DFT results

Formula, Symmetry, Case, Functional, Result
2H-aluminum nitride, -, (Li_Al + Mg_Al) complex, DFT (r2SCAN), lowest energy found at a separation of 4.37 Å relative to the nearest-neighbor pair (charge state -3) -0.47 eV
Au₃ScO₆, "P1̄, No. 2", "Vac_Sc, in equilibrium with the phases into which the crystal would decompose", r2SCAN with HSE06 band edges, formation energy E_f of the defect with charge -3 for a Fermi level at the top of the valence band 7.92 eV